Computed values

Within r2SCAN+rVV10, Li₂AgScI₆ [R3] is found to have a heat of formation of -1.16 eV atom⁻¹.
Within r2SCAN meta-GGA, CsK2Mg4Ga4(NO)F24·H2O [P1] is found to have a heat of formation of -2.92 eV atom⁻¹.
CdBe₄Te₅ [I-4m2] was studied in r2SCAN+rVV10, where its density ρ equals 5.32 g cm⁻³, its energy relative to competing phases equals 34 meV/atom and its cohesive energy equals 3.38 eV atom⁻¹.
Substitutional Al on the Ni site (14-fold site) in Ni₂Ge [P6₃/mmc] (4.17% Al substitution) was studied in WC, where its electronic density of states near the Fermi level (within about 0.4 eV) equals 0.548 states/eV per atom.
The vacancy-Sr pair (V(Al)–Sr(La)) in rhombohedral LaAlO₃ [R-3c] was studied in PBE0 (remark: the host may rearrange around Sr_La–v_Al(0); the host may rearrange around v_Al(+1); a level of Sr_La–v_Al may be missing), where its binding energy of the complex (Sr(La)⁻ + V(Al)⁺ → (Sr(La)-V(Al))⁰, positive if bound) equals 1.00 eV.
Within r2SCAN meta-GGA, LaPd₂As₂ [P4/nmm] is found to have a heat of formation of -1.01 eV atom⁻¹.
Within HSE06 hybrid DFT, La₂SnO₅ [Pnma] is found to have a theoretical band gap of 4.43 eV.
Within HSE06 hybrid DFT, Mg3Al4C4Se [R-3m] is found to have a theoretical lowest direct bandgap of 3.03 eV and a theoretical Eg (with SOC) of 1.39 eV.
Within r2SCAN meta-GGA, Ca₂ScVO₆ [P2₁/c] is found to have a magnitude of the Sc quadrupole coupling constant of 2.89 MHz, a highest ν_NQR(Sc) of 0.608 MHz, a Vzz(V) of 0.82 ×10²¹ V/m², a V quadrupolar asymmetry parameter ηQ of 0.82, a magnitude of the V quadrupole coupling constant of 1.03 MHz and a highest ν_NQR(V) of 0.205 MHz.
HfTi₂GeC₄ [P3m1] was studied in EV93 (remark: doubtful), where its hole eff. mass (directional harmonic avg.) equals 1.663 m_e.
Within r2SCAN+U+rVV10, KPbVBr₆ [P-31c] is found to have a Vzz(K) of -0.019 ×10²¹ V/m², a K quadrupolar asymmetry parameter ηQ of 0.00, a magnitude of the K quadrupole coupling constant of 0.028 MHz, a highest ν_NQR(K) of 0.014 MHz, a Vzz(Pb) of 7.86 ×10²¹ V/m² and a Pb quadrupolar asymmetry parameter ηQ of 0.00.
Within r2SCAN+rVV10, Ba₃MgO [Pm-3m] is found to have a density ρ of 4.35 g cm⁻³.
GaAs [P4₂/mnm] (at 300 kelvin) was studied in r2SCAN+rVV10, where its κ_lat (a axis) equals 19 W/mK, its lattice thermal conductivity along [010] equals 19 W/mK and its lattice thermal conductivity along the c axis equals 29 W/mK. In the lab, GaAs (F-43m) shows a thermal conductivity of 46 W/(m K) (high resistivity).
Within r2SCAN with HSE06 band edges, substitutional Al on the Si site in Ca₄MgSi₂N₆ [Fddd] (in the growth environment that most promotes this defect) (remark: further charges may be stable) is found to have a formation energy with the Fermi level at midgap of 0.34 eV.
Within HSE06 hybrid DFT, C9H7NS2 [P21/c] is found to have a theoretical lowest direct bandgap of 3.64 eV and a theoretical Eg (with SOC) of 3.64 eV.
Within r2SCAN meta-GGA, Sc₃Mg₃CuGe₂ [P-62m] is found to have an elastic tensor component C11 of 147 GPa, an elastic tensor component C12 of 32.9 GPa, an elastic tensor component C13 of 56.4 GPa, an elastic tensor component C33 of 123 GPa and an elastic tensor component C44 of 78.2 GPa.